- HfTiGe2 in Pmma: MACE-MPA-0 (machine-learned potential) unit-cell volume 140.5 Å³, number of formula units Z 2